First-principles data

| Crystal | Symmetry | System | observed | Functional | Result |
|---|---|---|---|---|---|
| VSb(PO₄)₂ | P2₁/m | at a temperature of 600 K | - | r²SCAN+U | lattice thermal conductivity (a) 1.6 W/(m K); lattice thermal conductivity (b) 2.0 W/(m K); lattice thermal conductivity (c) 2.0 W/(m K) |
| YInSe₃ | P3m1 | at a temperature of 300 K | - | r²SCAN+rVV10 | lattice thermal conductivity 5.7 W/(m K); isotopically pure lattice thermal conductivity 5.8 W/(m K); lattice thermal conductivity in 100 nm grains 3.7 W/(m K); lattice thermal diffusivity 4.2 mm²/s; isochoric heat capacity 1.38 MJ/(m³ K); heat capacity weighted anharmonic linewidth percent of frequency 1.3 |
| ilmenite-type zinc metastannate | - | at a temperature of 600 K | - | r2SCAN | lattice thermal conductivity (a) 3.7 W/(m K); lattice thermal conductivity (b) 3.7 W/(m K); lattice thermal conductivity (c) 2.9 W/(m K) |
| BeP2 | P41212 | at 600 K | - | r2SCAN | lattice thermal conductivity 25 W/(m K); isotopically pure lattice thermal conductivity 25 W/(m K); lattice thermal conductivity in 100 nm grains 11 W/(m K); lattice thermal diffusivity 11 mm²/s; isochoric heat capacity 2.32 MJ/(m³ K); heat capacity weighted anharmonic linewidth percent of frequency 0.80 |
| HfCl₄ (hafnium tetrachloride) | P2/c | at a temperature of 300 K | - | r²SCAN+rVV10 | lattice thermal conductivity (a) 0.53 W/(m K); lattice thermal conductivity (b) 0.52 W/(m K); lattice thermal conductivity (c) 1.1 W/(m K) |
| Mg2Ga2SeS4 | P-3m1 | at 300 K | - | r²SCAN+rVV10 | lattice thermal conductivity (a) 13 W/(m K); lattice thermal conductivity (b) 13 W/(m K); lattice thermal conductivity (c) 1.4 W/(m K) |
| Cr₃O₄ (chromium(II,III) oxide) | I4₁/amd | at a temperature of 300 K | - | r²SCAN+U | lattice thermal conductivity (a) 18 W/(m K); lattice thermal conductivity (b) 18 W/(m K); lattice thermal conductivity (c) 16 W/(m K) |
| Ba₄Zr₃O₁₀ | I4/mmm | at a temperature of 300 K | - | r2SCAN | lattice thermal conductivity 3.0 W/(m K); isotopically pure lattice thermal conductivity 3.0 W/(m K); lattice thermal conductivity in 100 nm grains 2.6 W/(m K); lattice thermal diffusivity 1.4 mm²/s; isochoric heat capacity 2.23 MJ/(m³ K); heat capacity weighted anharmonic linewidth percent of frequency 4.7 |
| CsFe₃(SeO₃)₂F₆ | P-3m1 | at a temperature of 300 K | - | r²SCAN+U | lattice thermal conductivity 2.2 W/(m K); isotopically pure lattice thermal conductivity 2.2 W/(m K); lattice thermal conductivity in 100 nm grains 1.9 W/(m K); lattice thermal diffusivity 1.0 mm²/s; isochoric heat capacity 2.17 MJ/(m³ K); heat capacity weighted anharmonic linewidth percent of frequency 3.9 |
| Sc₂SeS₂ | Immm | at a temperature of 600 K | - | r2SCAN | lattice thermal conductivity 4.5 W/(m K); isotopically pure lattice thermal conductivity 4.6 W/(m K); lattice thermal conductivity in 100 nm grains 3.1 W/(m K); lattice thermal diffusivity 2.6 mm²/s; isochoric heat capacity 1.77 MJ/(m³ K); heat capacity weighted anharmonic linewidth percent of frequency 4.0 |
| Rb₂TeSe₄ | C2/m | at a temperature of 300 K | - | r²SCAN+rVV10 | lattice thermal conductivity 0.98 W/(m K); isotopically pure lattice thermal conductivity 0.99 W/(m K); lattice thermal conductivity in 100 nm grains 0.84 W/(m K); lattice thermal diffusivity 0.77 mm²/s; isochoric heat capacity 1.27 MJ/(m³ K); heat capacity weighted anharmonic linewidth percent of frequency 3.5 |
| ZnNi₂F₆ | P4₂/mnm | at a temperature of 300 K | - | r²SCAN+U | lattice thermal conductivity (a) 9.6 W/(m K); lattice thermal conductivity (b) 9.6 W/(m K); lattice thermal conductivity (c) 13 W/(m K) |
| Ag2BeSnSe4 | I-42m | at 300 K | - | r²SCAN+rVV10 | lattice thermal conductivity (a) 1.0 W/(m K); lattice thermal conductivity (b) 1.0 W/(m K); lattice thermal conductivity (c) 0.66 W/(m K) |
| SnV₃O₈ | P1 | at a temperature of 600 K | - | r²SCAN+U | lattice thermal conductivity (a) 5.2 W/(m K); lattice thermal conductivity (b) 5.4 W/(m K); lattice thermal conductivity (c) 4.2 W/(m K) |
| MgCoFe4O8 | R3m | at 300 K | - | r²SCAN+U | lattice thermal conductivity 19 W/(m K); isotopically pure lattice thermal conductivity 19 W/(m K); lattice thermal conductivity in 100 nm grains 8.4 W/(m K); lattice thermal diffusivity 6.4 mm²/s; isochoric heat capacity 2.98 MJ/(m³ K); heat capacity weighted anharmonic linewidth percent of frequency 1.6 |
| Cu₂Ti₃O₈ | C2/m | at a temperature of 300 K | - | r2SCAN | lattice thermal conductivity 2.9 W/(m K); isotopically pure lattice thermal conductivity 3.0 W/(m K); lattice thermal conductivity in 100 nm grains 2.5 W/(m K); lattice thermal diffusivity 1.0 mm²/s; isochoric heat capacity 2.90 MJ/(m³ K); heat capacity weighted anharmonic linewidth percent of frequency 7.1 |
| chalcopyrite silver gallium selenide | - | at a temperature of 300 K | thermal conductivity = 1.1 W/(m K) (single crystal, in the basal plane), thermal conductivity = 1 W/(m K) (single crystal, along c) | r²SCAN+rVV10 | lattice thermal conductivity (a) 0.70 W/(m K); lattice thermal conductivity (b) 0.70 W/(m K); lattice thermal conductivity (c) 0.63 W/(m K) |
| Ca₂AlGeP | P2₁/m | at a temperature of 600 K | - | r2SCAN | lattice thermal conductivity 1.1 W/(m K); isotopically pure lattice thermal conductivity 1.1 W/(m K); lattice thermal conductivity in 100 nm grains 0.93 W/(m K); lattice thermal diffusivity 0.62 mm²/s; isochoric heat capacity 1.71 MJ/(m³ K); heat capacity weighted anharmonic linewidth percent of frequency 7.8 |
| Ca6Bi2AsP | P21/c | at 300 K | - | r²SCAN+rVV10 | lattice thermal conductivity 0.90 W/(m K); isotopically pure lattice thermal conductivity 0.90 W/(m K); lattice thermal conductivity in 100 nm grains 0.76 W/(m K); lattice thermal diffusivity 0.72 mm²/s; isochoric heat capacity 1.25 MJ/(m³ K); heat capacity weighted anharmonic linewidth percent of frequency 4.0 |
| Ga₇Te₁₀ | R32 | at a temperature of 300 K | - | r²SCAN+rVV10 | lattice thermal conductivity 1.2 W/(m K); isotopically pure lattice thermal conductivity 1.2 W/(m K); lattice thermal conductivity in 100 nm grains 0.65 W/(m K); lattice thermal diffusivity 0.96 mm²/s; isochoric heat capacity 1.27 MJ/(m³ K); heat capacity weighted anharmonic linewidth percent of frequency 1.1 |
| Zr₃O₃N₂ | Cmcm | at a temperature of 300 K | - | r2SCAN | lattice thermal conductivity 15 W/(m K); isotopically pure lattice thermal conductivity 15 W/(m K); lattice thermal conductivity in 100 nm grains 7.9 W/(m K); lattice thermal diffusivity 6.9 mm²/s; isochoric heat capacity 2.17 MJ/(m³ K); heat capacity weighted anharmonic linewidth percent of frequency 1.7 |
| HfZrON₂ | I4mm | at a temperature of 600 K | - | r2SCAN | lattice thermal conductivity (a) 11 W/(m K); lattice thermal conductivity (b) 11 W/(m K); lattice thermal conductivity (c) 6.3 W/(m K) |
| Ba₂MgBi₂ | Cmc2₁ | at a temperature of 300 K | - | r²SCAN+rVV10 | lattice thermal conductivity 1.5 W/(m K); isotopically pure lattice thermal conductivity 1.5 W/(m K); lattice thermal conductivity in 100 nm grains 1.1 W/(m K); lattice thermal diffusivity 1.5 mm²/s; isochoric heat capacity 1.02 MJ/(m³ K); heat capacity weighted anharmonic linewidth percent of frequency 1.6 |
| manganite (manganese oxyhydroxide) | - | at a temperature of 300 K | - | r²SCAN+U | lattice thermal conductivity (a) 19 W/(m K); lattice thermal conductivity (b) 9.9 W/(m K); lattice thermal conductivity (c) 20 W/(m K) |